Crystal	Symmetry	System	Theory	Remark	Result	expt.
LaBi3S6	Pmn21	-	r2SCAN+rVV10	-	theoretical band-gap energy 1.8 eV	-
NaBiMn2O6	R3	-	r2SCAN+rVV10	-	crystal density 6.25 g/cm^3; energy relative to competing phases 37 meV/atom; cohesive energy of the solid 4.65 eV atom⁻¹	-
HfNbC2	R-3m	-	PBEsol	-	resistivity–mean free path product in the basal plane 10.97 10⁻¹⁶ Ω m²; out-of-plane (c-axis) ρλ product 9.762 10⁻¹⁶ Ω m²	-
SnCuO2	P4mm	2D slab, 4 layers	vdW-DF-cx	doubtful	cleavage energy 0.6 J m-2	-
AgGa	R-3m	-	r2SCAN	-	crystal density 8.65 g/cm^3; cohesive energy of the solid 2.81 eV atom⁻¹; density of states at the Fermi energy 0.331 per eV per atom	-
Cs4Au7Sn2	R-3m	-	isotropic Eliashberg theory in r2SCAN	-	superconducting transition temperature from isotropic Eliashberg theory 0.3 K	-
CsYTe2	R-3m	-	r2SCAN	-	electron effective mass m* 0.44 m0	-
magnesite (MgCO3)	-	-	GLLB-SC	-	electron effective mass m* 2.10 m0	-
SrPd2AuZn2	Imma	-	r2SCAN	-	crystal density 9.28 g/cm^3; cohesive energy of the solid 3.35 eV atom⁻¹; density of states at the Fermi energy 0.372 per eV per atom	-
KBaNbO4	Pna21	-	r2SCAN	-	theoretical direct band gap 4.87 eV	-
ordered Ga0.5Al0.5P	P-4m2	+2% biaxial strain in the (001) plane, other dimensions held	SevenNet-0 (machine-learned potential)	-	strain-induced change in total energy 8.643 meV/atom; direction-averaged in-plane stress σ_ip (positive for tension) 3.218 GPa	-
ZB GaAs	-	at 8 GPa	HSE06@PBE	-	theoretical band-gap energy 1.9 eV	GaAs (F-43m) at ambient pressure: band gap = 1.42 eV (300 K)